compound  symmetry  case  theory  remark  electronic heat capacity coefficient γ [mJ/(mol K²)]
L12 TiPt3  Pm-3m  -  PBEsol+DMFT  -  2.980
Cs2NiRhS4  P2/c  -3% uniaxial strain along [010], other dimensions held  PBEsol+DMFT  -  29.448
LaRuP  P4/nmm  -  PBEsol+DMFT  -  1.587
Ir₅Co(10-10) slab  P-62m  t_film = 12.1 Å  PBEsol+DMFT  not the ground state  26.994